RhAlCl6 (C2, No. 5) was studied in HSE06+BSE, where its E_opt (first bright exciton) equals 3.037 eV. K2CuIrH6 (P-3m1) was studied in HSE06+BSE, where its E_opt (first bright exciton) equals 2.376 eV. Within HSE06+BSE, C4Cl3CoO4Si (R3, No. 146) (-0.75% [11-20] uniaxial strain) is found to have an E_opt (first bright exciton) of 3.108 eV and an index of refraction n at a wavelength of 589 nm accounting for electron-hole attraction of 1.794. Within HSE06+BSE, HfRuIBr5 (Cm, No. 8) is found to have an E_opt (first bright exciton) of 2.333 eV.